DFT results

| Crystal | Symmetry | Case | Functional | Cubic forces at classical thermal displacements percent of harmonic | Four phonon percent of heat carrying phonons scattering | Tunnelling percent of conductivity |
|---|---|---|---|---|---|---|
| SrLaMgRuO6 | Pc | at 300 K | DFT (r2SCAN) | 14 | 7 | 12 |